Calculated properties

| Formula | Space group | Functional | Result |
|---|---|---|---|
| cubic InAs | F-43m | GGA-PBE | conventional cell volume 237.2 Å³; number of atoms in the cell 8 |
| Au2 Gd3 In3 Rh1 | P-62m | r²SCAN | volume of the conventional unit cell (9 atoms) 204.1 Å³; volume per atom 22.68 Å³ |
| Al21 La1 Na2 Ni1 O35 | P-1 | r²SCAN | cell volume (Z = 1) 610.2 Å³ |
| Au3 La3 Sb4 | I-43d | GGA-PBEsol | cell volume V (Z = 4) 1023 Å³; volume per atom 25.57 Å³ |